Simulation summary

r2SCAN+rVV10 gives Cs3Ta2Ni3S8 (C2, No. 5) a cell volume V (32 atoms) of 843.8 Å³.

PBE gives Ga2NP (P3m1, No. 156) a unit cell volume (Z = 1) of 64.56 Å³.

r2SCAN gives La2Pd3AuZn4 (P-4m2, No. 115) a unit cell volume of 196.9 Å³ and a number of atoms in the cell of 10.

PET-OMat-S (machine-learned potential) predicts that Sr3Cu2AgZn3 (P-62c) has a unit cell volume (18 atoms) of 426.2 Å³.

r2SCAN predicts that Sc18Co8Ga4GeSi (P4/mmm, No. 123) has a unit cell volume (32 atoms) of 570.9 Å³.

r2SCAN+rVV10 gives Pb2Np3S8 (C2/m, No. 12) a cell volume (26 atoms) of 734.8 Å³.

PBEsol predicts that galena (PbS) has a cell volume V of 215.6 Å³ and a number of formula units Z of 4.

PBEsol gives Na2CuAsSe4 (I-42m, No. 121) a unit cell volume of 417.5 Å³ and a number of formula units Z of 2.